crystal	space group	system	method	remark	result
Cu2GaIr	P4/mmm, tetragonal	-	DFT (PBEsol)	-	elastic tensor component C13 158.1 GPa; elastic tensor component C33 274.3 GPa; elastic tensor component C44 108.3 GPa; polycrystalline Poisson's ratio ν (Hill average) 0.324; aggregate compressional wave velocity V_P 4.970 km s⁻¹; speed of sound (shear waves, polycrystal) 2.534 km s⁻¹
Al3GaIn2P6	C2, monoclinic	magnesium replacing indium (site 1 of 2), 1-in-6 replacement	DFT-LDA	-	computed largest energy gap near the Fermi level 1.409 eV; computed electronic gap between occupied and empty levels 0.000 eV
kermesite (antimony oxysulfide)	-	antisite sulfur on the antimony sublattice, on the 2i (0.01, 0.16, 0.13) site	r2SCAN+rVV10 with HSE06 band edges	-	(1+/1-) CTL above the VBM 1.50 eV
cubic GaSb(110)/chalcopyrite ZnSnSb2(110) interface	-	-	r2SCAN+rVV10	-	interfacial separation energy per unit area 1.31 J m⁻²; minimum atom–atom separation across the interface 2.62 Å; interface dipole -0.01 eV
GeSiSn2	R3m, rhombohedral	-	DFT-LDA	without LO-TO splitting	maximum zone-center phonon frequency (no LO-TO splitting) 337 cm⁻¹
Cu2O	Pn-3m	Zn on Cu's site	r2SCAN with HSE06 band edges	further charges may be stable	ZPL position for hole capture by a center of charge 0 1.29 eV; lattice relaxation energy for hole capture by the 0 charge state 0.06 eV; PL peak position for radiative hole capture by the 0 charge state 1.23 eV; emission bandwidth at 300 K for hole capture by a center of charge 0 0.13 eV
B6Nb3Ta2	Cmmm, orthorhombic	-	DFT (r2SCAN)	-	unscreened Drude plasma energy 5.11 eV; lowest bare plasma energy over all polarisations 4.84 eV; lowest plasmon energy 22.91 eV; localized surface plasmon resonance quality factor −ε_1/ε_2 at 633 nm 0.02; solar absorptance of an opaque sample 41 %; luminous transmittance T_lum for a 10 nm thin film 24 %
tetragonal barium metatitanate	-	copper replacing barium	r2SCAN with HSE06 band edges	By its imaginary polar vibration the perfect crystal would distort at 0 K, and these numbers are for the undistorted form	(1+/0) CTL above the VBM 1.38 eV; donor ionization energy (1+/0) 1.93 eV; acceptor ionization energy (0/1-) 2.60 eV; (0/1-) CTL below the CBM 0.71 eV
AcO7RbTa2	P4/mmm, tetragonal	-	r2SCAN shifted to the HSE06 gap	-	long-wavelength refractive index 1.93; optical permittivity ε_opt 3.72; optical constant n at 589 nm 1.96; Δn (long-wavelength limit) 0.051; 589 nm birefringence 0.050; Abbe value 40
non-crystalline Si0.85Ti0.08Mg0.07O1.11N0.547	-	-	DFT (r2SCAN)	a learned potential made the glass	formation energy per atom (ΔE_f) -2.228 eV/atom
Ti2Nb4Ni5Ru	I4mm	-	DFT (r2SCAN)	-	density ρ 8.482 g/cm3; ⟨d_NN⟩ 2.601 Å; unit-cell parameter a 4.000 Å; cell parameter along the c axis 21.09 Å; mean separation ⟨d⟩ between ruthenium and its 14 closest neighbors 2.820 Å; mean separation ⟨d⟩ between nickel and its 14 closest neighbors 2.836 Å
AgCa3Ga2	P4/mmm, tetragonal	-	DFT (r2SCAN)	metallic, and in good metals electrons carry most of the heat	PBEsol Wiedemann-Franz electronic thermal conductivity κ_el at 300 K 25 W m⁻¹ K⁻¹; B/G ratio 1.59; compressional wave velocity 4.30 km s⁻¹; v_t 2.51 km s⁻¹; average elastic wave velocity v_m 2.78 km s⁻¹; T_Debye 285 K; glass limit of κ_lat 0.61 W m⁻¹ K⁻¹